Ag2CdSiS4 (space group Pmn21) by PBEsol+D3 → unit-cell volume 336.3 Å³, number of formula units Z 2
Ta2RhPd (space group No. 123) by DFT-r2SCAN → unit-cell volume 63.37 Å³, number of atoms in the cell 4
NaScSeTe (space group R3m) by PET-MAD-S 1.6+D3(BJ) (machine-learned potential) → unit-cell volume (hexagonal axes) 301.5 Å³, number of formula units Z 3
Sr2Ag6Sn (space group P-3m1) by DFT-PBEsol → unit-cell volume (Z = 1) 199.7 Å³
LuCuS2 (space group No. 62) by DFT-r2SCAN → unit-cell volume (16 atoms) 314.9 Å³, volume per atom 19.68 Å³
CdIn2GeSb4 (space group No. 121) by MACE-MPA-0 (machine-learned potential) → unit-cell volume 550.3 Å³, number of formula units Z 2
ZnLaPtAu (space group No. 160) by DFT-PBEsol → unit-cell volume (hexagonal axes) 249.5 Å³, number of formula units Z 3
AlB3Sb2As2 (space group Cm) by DFT-r2SCAN → unit-cell volume 291.7 Å³, number of formula units Z 2